| Compound | Method | Remark | Result |
|---|---|---|---|
| C2/c SrSiO3(10-1) on P-3m1 Ge2Sb2Te5(0001) | r2SCAN+rVV10 with HSE06 band edges | - | valence band offset (film relative to the substrate) -3.48 eV; conduction band offset (film relative to the substrate) 2.64 eV |
| trigonal CaO₂H₂(0001)/cubic BN(110) interface | r2SCAN+rVV10 with HSE06 band edges | - | valence band offset (film relative to the substrate) 1.47 eV; conduction band offset (film relative to the substrate) 1.82 eV |
| orthorhombic BaSiN₂(010)/pyrochlore La₂Zr₂O₇(110) interface | r2SCAN+rVV10 with HSE06 band edges | - | valence band offset (film relative to the substrate) 3.11 eV; conduction band offset (film relative to the substrate) 1.70 eV |
| cubic K₂O(111)/orthorhombic SnS(100) interface | r2SCAN+rVV10 with HSE06 band edges | - | valence band offset (film relative to the substrate) 0.58 eV; conduction band offset (film relative to the substrate) 2.57 eV |
| P-4m2 CdZnTe2(100) [zincblende (110)] on F-43m InAs(110) | r2SCAN+rVV10 with dielectric-dependent hybrid r2SCAN band edges | not checked against measurements | valence band offset (film relative to the substrate) -0.21 eV; conduction band offset (film relative to the substrate) 1.30 eV |
| cubic NaBr(100)/cubic CuI(100) interface | r2SCAN+rVV10 with HSE06 band edges | - | valence band offset (film relative to the substrate) -2.57 eV; conduction band offset (film relative to the substrate) 0.211 eV |
| R3m InSe(0001) on C2/c NdNbO4(010) | r2SCAN+rVV10 with HSE06 band edges | 4f levels left out | valence band offset (film relative to the substrate) 2.17 eV; conduction band offset (film relative to the substrate) -1.89 eV |
| orthorhombic TaVO₅(101)/rhombohedral MgB₉N(10-11) interface | r2SCAN+rVV10 with HSE06 band edges | - | valence band offset (film relative to the substrate) -2.97 eV; conduction band offset (film relative to the substrate) -1.83 eV |
| cubic GaAs(110)/hexagonal MoSe₂(0001) interface | r2SCAN+rVV10 with HSE06 band edges | - | valence band offset (film relative to the substrate) 0.128 eV; conduction band offset (film relative to the substrate) 0.0321 eV |
| orthorhombic Ta₃N₅(110)/tetragonal BiOF(001) interface | r2SCAN+rVV10 with HSE06 band edges | - | valence band offset (film relative to the substrate) 2.29 eV |
| cubic AlAs(111)B/rhombohedral InSe(0001) interface, fit 2 | r2SCAN+rVV10 with HSE06 band edges | - | valence band offset (film relative to the substrate) 0.851 eV; conduction band offset (film relative to the substrate) 1.71 eV |
| cubic AgBr(100)/tetragonal BaHfN₂(001) interface | r2SCAN+rVV10 with HSE06 band edges | - | valence band offset (film relative to the substrate) 0.65 eV; conduction band offset (film relative to the substrate) 0.45 eV |
| Fm-3m NaBr(100) on I4/mmm K2UO4(001) | r2SCAN+rVV10 with HSE06 band edges | - | valence band offset (film relative to the substrate) -0.215 eV; conduction band offset (film relative to the substrate) 1.84 eV |
| perovskite GdScO₃(110)/hexagonal WS₂(0001) interface | r2SCAN+rVV10 with HSE06 band edges | 4f levels left out | valence band offset (film relative to the substrate) -0.629 eV; conduction band offset (film relative to the substrate) 4.15 eV |
| tetragonal MgSiAs₂(101)/tetragonal AgAlSe₂(101) interface, fit 3 | r2SCAN+rVV10 with dielectric-dependent hybrid r2SCAN band edges | this method missed its lab check | valence band offset (film relative to the substrate) 0.26 eV; conduction band offset (film relative to the substrate) -0.54 eV |
| monoclinic V₂O₅(001)/hexagonal InN(0001)A interface | r2SCAN+rVV10 with HSE06 band edges | - | valence band offset (film relative to the substrate) -1.10 eV; conduction band offset (film relative to the substrate) 1.05 eV |
| tetragonal CuInS₂(101)/tetragonal ZnSiAs₂(101) interface, fit 2 | r2SCAN+rVV10 with dielectric-dependent hybrid r2SCAN band edges | this method missed its lab check | valence band offset (film relative to the substrate) -0.36 eV; conduction band offset (film relative to the substrate) -0.97 eV |
| cubic Ca₃SnO(110)/monoclinic As₂Se₃(010) interface | r2SCAN+rVV10 with HSE06 band edges | - | valence band offset (film relative to the substrate) 1.66 eV; conduction band offset (film relative to the substrate) -0.07 eV |
| rhombohedral MgB₉N(0001)/cubic CdTe(111)B interface | r2SCAN+rVV10 with HSE06 band edges | - | valence band offset (film relative to the substrate) 0.08 eV; conduction band offset (film relative to the substrate) 1.14 eV |
| orthorhombic Y₃GaO₆(110)/α-Mg₃Sb₂(10-11) interface | r2SCAN+rVV10 with HSE06 band edges | - | valence band offset (film relative to the substrate) -4.27 eV; conduction band offset (film relative to the substrate) 0.65 eV |
| tetragonal AlInAs₂(100) [zincblende (110)]/zinc-blende ZnTe(110) interface | r2SCAN+rVV10 with HSE06 band edges | - | valence band offset (film relative to the substrate) -0.0753 eV; conduction band offset (film relative to the substrate) -0.711 eV |
| rhombohedral RbPrSe₂(0001)/hexagonal PbI₂(0001) [4H polytype] interface | r2SCAN+rVV10 with HSE06 band edges | 4f levels left out | valence band offset (film relative to the substrate) 2.65 eV; conduction band offset (film relative to the substrate) 2.96 eV |
| Fm-3m BaTe(100) on Pnma Ca2Ge(001) | r2SCAN+rVV10 with HSE06 band edges | - | valence band offset (film relative to the substrate) -1.97 eV; conduction band offset (film relative to the substrate) -0.617 eV |
| orthorhombic Mg₂SiO₄(100)/monoclinic Ga₂O₃(100) interface | r2SCAN+rVV10 with HSE06 band edges | - | valence band offset (film relative to the substrate) 0.194 eV; conduction band offset (film relative to the substrate) 2.81 eV |
| hexagonal Si₃N₄(10-10)/trigonal MgBe₂N₂(0001) interface | r2SCAN+rVV10 with HSE06 band edges | - | valence band offset (film relative to the substrate) -0.99 eV; conduction band offset (film relative to the substrate) -0.63 eV |
| cubic CuCl(110)/tetragonal ZnSiAs₂(110) interface | r2SCAN+rVV10 with dielectric-dependent hybrid r2SCAN band edges | this method missed its lab check | valence band offset (film relative to the substrate) -0.99 eV; conduction band offset (film relative to the substrate) 0.28 eV |
| orthorhombic Sb₂Se₃(100)/SnSe(010) (Cmcm) interface | r2SCAN+rVV10 with HSE06 band edges | - | valence band offset (film relative to the substrate) -1.05 eV; conduction band offset (film relative to the substrate) -0.20 eV |
| Pnnm FeAs2(010) on Pnma ScAlO3(001) | r2SCAN+rVV10 with HSE06 band edges | - | valence band offset (film relative to the substrate) 2.40 eV; conduction band offset (film relative to the substrate) -2.81 eV |
| cubic AlAs(110)/tetragonal InGaP₂(112) [zincblende (110)] interface, fit 4 | r2SCAN+rVV10 with HSE06 band edges | this method missed its lab check | valence band offset (film relative to the substrate) -0.19 eV; conduction band offset (film relative to the substrate) 0.01 eV |
| cubic AlAs(100)/rhombohedral Ba₂NF(10-14) interface | r2SCAN+rVV10 with HSE06 band edges | - | valence band offset (film relative to the substrate) 0.81 eV; conduction band offset (film relative to the substrate) 0.95 eV |
| orthorhombic Si₂CN₄(100)/cubic C(110) interface | r2SCAN+rVV10 with HSE06 band edges | - | valence band offset (film relative to the substrate) -1.30 eV |
| chalcopyrite MgGeAs₂(110)/tetragonal CdGeAs₂(110) interface, fit 3 | r2SCAN+rVV10 with HSE06 band edges | this method missed its lab check | valence band offset (film relative to the substrate) -0.31 eV; conduction band offset (film relative to the substrate) 0.75 eV |